First-principles data

Ba6AsP3 (R3), at 600 K / r2SCAN+rVV10 / frequency below which heat is carried (50%) 25 cm-1 / frequency below which heat is carried (90%) 88 cm-1
Ti4CN3 (I4/mmm) / DFT-HSE06 / volume 9.5 Å³ per atom
C₄H₆MnO₅ (Pna2₁, orthorhombic) / r2SCAN+U+rVV10 / distance to the next valence band of its spin 0.00 eV
LiBe₂AsH₂ (P2₁/m, monoclinic) / r2SCAN + SOC / valence spin splitting 0.00 meV / valence spin splitting coefficient α 0.00 eV Å / conduction spin splitting 0.00 meV / conduction spin splitting coefficient α 0.00 eV Å
GaSnBr₃ (R3c, rhombohedral) / r2SCAN+rVV10 shifted to the HSE06 gap / refractive index at 589 nm (across c) 2.41 / refractive index at 589 nm (along c) 2.34
MgAu₅Bi (P4/mmm, tetragonal), neutral V_Au center (10-fold site), 28-atom cell / OFR2 / density of states within about 0.4 eV of the Fermi level 0.382 states/eV per atom
KLi2SbI6 (R-3) / r2SCAN+rVV10 / formation energy -1.01 eV per atom
YCuAs₂ (P4/nmm, tetragonal) / DFT-r2SCAN / states at the Fermi level per eV per atom of its element (Y 4d) 0.15 / states at the Fermi level per eV per atom of its element (Cu 3d) 0.10 / states at the Fermi level per eV per atom of its element (As 4s) 0.024 / states at the Fermi level per eV per atom of its element (As 4p) 0.25
Y₆In₂C (Fm-3m, cubic) / DFT-r2SCAN / site moments (Y) 0.06 μB / site moments (C) -0.06 μB
full-Heusler Ru₂MnSb / DFT-r2SCAN / elastic constant (C11) 328 GPa / elastic constant (C12) 153 GPa / elastic constant (C44) 122 GPa
Ba₃Eu₂MoO₉ (C2/m, monoclinic) / DFT-r2SCAN / net magnetic moment 0.80 μB per atom
Zr₃CBi (Cmcm, orthorhombic) / DFT-r2SCAN / reflectance (450 nm) 40 % / reflectance (550 nm) 43 % / reflectance (633 nm) 48 % / reflectance (650 nm) 48 %